When tetragonal Ca₃Sb (I4/mmm) is calculated with r2SCAN, the largest site-resolved magnetic moment is 0.13 Bohr magnetons, the saturation magnetic polarisation Js is 0.00 T, the absolute spin polarisation at the Fermi level is 97 % and the min(E_non-FM) − EFM is 66 meV per magnetic atom. We ran PBEsol on tetragonal CoPtNi₂Ag₄ (I4mm) and found that its K0 is 166 GPa. When Hf on Ga's site next to Li on Ga's site in beta-Ga2O3 (C2/m) is calculated with r2SCAN, the ε(+1/+2) − Ev is -0.11 eV, the ε(0/+1) − Ev is 0.01 eV and the ε(-1/0) − Ev is 0.43 eV. When rhombohedral Ta₂Ru₃Si₂ (R3m) is calculated with r2SCAN, the E_f is -0.62 eV atom⁻¹. We ran r2SCAN on tetragonal Cu₂Sn (P4/nmm) and found that its real permittivity ε′ at 633 nm is -12 and its absorptive part ε2 of the complex permittivity for 633 nm light is 10. We ran r2SCAN on the (112̄6) face of rhombohedral Mn₃CrS₆ (R3̄) (top layer 2 S, then S) and found that its tensile surface stress τ averaged over in-plane directions is 1.4 N/m. When ZrZnAl2 (P4/mmm) is calculated with PET-OMat-S (machine-learned potential), the E_f is -0.48 eV atom⁻¹. We ran r2SCAN on tetragonal Ag₂Au₆Zn (P4₂/mnm) and found that its small-sphere absorption in water over the 400–700 nm range is 33 μm²/μm³ and its small-sphere absorption in water over the 700–1350 nm range is 1.0 μm²/μm³. We ran TASK on trigonal SnZnSSe (P3m1) and found that its directional harmonic mean hole mass ⟨1/mh*⟩⁻¹ is 0.510 m₀. We ran r²SCAN shifted to the HSE06 gap on triclinic CsCa(N₃)₃·H₂O (P1̄) and found that its 589 nm refractive index for polarization 20° off the c-axis is 1.50, its principal refractive index at 589 nm (43° from a) is 1.63 and its refractive index n at 32° from [010] (λ = 589 nm) is 2.19. When the boron vacancy in hexagonal BaGa(BO₃)F₂ (P6₃/m) is calculated with r²SCAN with HSE06 band edges (remark: further charges may be stable), the free-to-bound emission linewidth at 300 K (hole capture in charge state -3) is 0.61 eV. We ran r2SCAN on tetragonal ZrZnIn₂ (P4/mmm) (remark: metallic, and in good metals electrons carry most of the heat) and found that its B/G ratio is 1.64, its longitudinal sound velocity is 4.61 km/s, its shear wave velocity is 2.67 km/s, its vm is 2.97 km/s, its Debye temperature is 325 K and its lower limit of lattice thermal conductivity is 0.75 W/(m·K). When the As 3d level in rhombohedral GeAs₂Te₄ (R3̄m) (reference: arsenic, in space group 166) is calculated with r2SCAN, the core-level binding energy referenced to the VBM is 41.74 eV, the BE shift is 0.04 eV, the initial-state term of the binding energy shift ΔEB is 0.25 eV and the final-state contribution to the core-level shift is -0.21 eV. We ran r2SCAN on Hf3TiN4 (R-3m) and found that its interband ε2 at 0.5 eV is 100, its interband ε2 at 0.75 eV is 26, its interband ε2 at 1 eV is 10, its interband ε2 at 1.25 eV is 5.5, its interband ε2 at 1.5 eV is 3.6 and its interband ε2 at 2 eV is 1.9. We ran r²SCAN+rVV10 on hexagonal Ni₂AsSe₂ (P6₃/mmc) and found that its density of states at the Fermi energy is 0.43 per eV per atom. We ran r2SCAN on Sc2InIrO8 (Cmmm) (at 600 K) and found that its phonon frequency at which cumulative κ_lat reaches 50% of the total is 68 cm-1 and its phonon frequency at which cumulative κ_lat reaches 90% of the total is 207 cm-1. When hole self-trapping in triclinic AgC₃N₂H₆S (P1̄) is calculated with r²SCAN+rVV10, the self-trapping energy EST is 0.28 eV, the height of the level above the top of the valence band is 0.61 eV and the structural distortion energy ΔE_dist is 0.33 eV. We ran r2SCAN on Ca3Au9Zn2 (Immm) and found that its interband ε2 at 0.5 eV is 45, its interband ε2 at 0.75 eV is 42, its interband ε2 at 1 eV is 42, its interband ε2 at 1.25 eV is 33, its interband ε2 at 1.5 eV is 22 and its interband ε2 at 2 eV is 13. We ran r2SCAN on triclinic Cu₃(P₂O₇)₂ (P1̄) and found that its effective hole mass 9° away from the [101̄] direction is 3.7 m₀, its hole effective mass at 16° from the b axis is 7.0 m₀ and its effective hole mass 31° away from the [11̄1] direction is 26 m₀. When tetragonal Nb₂In (I4/mmm) is calculated with r2SCAN, the net magnetization is 0.00 μ_B/atom. We ran r2SCAN on the neutral manganese vacancy in orthorhombic Mn₃Pt₅ (Cmmm) (Mn-rich) and found that its energy of formation is 2.70 eV. We ran r2SCAN on monoclinic Sc₆SbSe₅ (C2/m) and found that its perceptual lightness L* is 50, its colour parameter a* is 7, its b* (CIELAB color) is -13 and its CIELAB chroma C* is 15. When the selenium vacancy in monoclinic MgPSeS₂ (C2/m) is calculated with r²SCAN+rVV10 with HSE06 band edges (remark: further charges may be stable), the unpaired-spin count for q = +1 is 1 and the unpaired-spin count for q = 0 is 0.00. When NiTe2O5 (Pnma) is calculated with r²SCAN+U shifted to the HSE06 gap, the a-axis refractive index at 589 nm is 2.21, the refractive index at 589 nm for light polarized along b is 2.27 and the refractive index n in the crystallographic c direction at λ = 589 nm is 2.12. When trigonal CaBiPuO₆ (P3̄1c) is calculated with r²SCAN+U, the magnitude of the Pu spin magnetic moment with spin-orbit coupling is 1.15 Bohr magnetons. We ran r2SCAN on the 119Sn Mössbauer spectrum of Sc2Co5SnSi2 (P4/mbm) and found that its chemical isomer shift of tin relative to SnO₂ or CaSnO₃ is 1.39 mm/s, its electric quadrupole splitting at the tin nucleus is -0.73 mm/s, its tin electric field gradient (Vzz) is 8.80 ×10²¹ V/m² and its EFG asymmetry parameter η at the Sn site is 0.00. We ran r²SCAN with HSE06 band edges on magnesium on the aluminum site in cubic Mg₃Al₂Si₃O₁₂ (Ia3̄d) (remark: further charges may be stable) and found that its ε(-1/0) − Ev is 1.59 eV and its Ec − ε(-1/0) is 5.47 eV. We ran r2SCAN on tetragonal YSc₂Pd₂ (P4/mbm) and found that its spectral extent of optical hyperbolicity is 0.00 eV and its interband ε2 averaged over 800–2500 nm is 40. When hexagonal Ba₄Ta₂O₉(101̄0) deposited on sulvanite-type Cu₃TaTe₄(110) is calculated with r²SCAN+rVV10 with HSE06 band edges, the VBM of Ba₄Ta₂O₉ relative to Cu₃TaTe₄ is -1.61 eV and the CBM of Ba₄Ta₂O₉ relative to Cu₃TaTe₄ is 2.36 eV. We ran r²SCAN+U on monoclinic Sr₂La₂CuMnO₈ (C2/m) and found that its Mn–O nearest-neighbor distance is 1.85 Å, its Cu–O nearest-neighbor distance is 1.89 Å, its La–O nearest-neighbor distance is 2.29 Å and its Sr–O nearest-neighbor distance is 2.59 Å. When monoclinic SrZrSi₂O₇ (P2₁/c) is calculated with r2SCAN, the strontium electric field gradient (Vzz) is 4.91 ×10²¹ V/m², the EFG asymmetry parameter η at the Sr site is 0.91, the unsigned quadrupole coupling constant (QCC) of Sr is 36.2 MHz, the highest nuclear quadrupole resonance frequency of strontium is 5.61 MHz, the zirconium electric field gradient (Vzz) is -2.58 ×10²¹ V/m² and the EFG asymmetry parameter η at the Zr site is 0.24. We ran r²SCAN+rVV10 with HSE06 band edges on Pm-3m KNiF3(100) on Fd-3m Si(110), fit 3 and found that its VBM of KNiF₃ relative to Si is -2.41 eV and its CBM of KNiF₃ relative to Si is 2.72 eV.